First-principles data

We ran r2SCAN on Na2LiCr4O8 (Pmmn) (remark: another spin order may be lower) and found that its total magnetization is 10.99 μB per formula unit.
When monoclinic Y2CrN (C2/m) is calculated with r2SCAN (remark: another spin order may be lower), the magnetic moment per formula unit is 3.08 μB.